DFT results

crystal & symmetry & method & volume of the conventional unit cell [Å³] & number of atoms in the cell & volume per atom [Å³] \\
\hline
Zr$_{6}$Nb$_{2}$O$_{17}$ (zirconium niobium oxide) & C2 & r2SCAN & 1080 & 100 & 10.80 \\